DFT results

1. K1 Mg1 P1 (P4/nmm): DFT-PBEsol mean linear thermal expansion coefficient at 300 K 19.61 10⁻⁶/K, mean Grüneisen parameter at 300 K 1.203, heat capacity at constant pressure at 300 K 70.59 J/(mol K), entropy at 298.15 K 92.19 J/(mol K)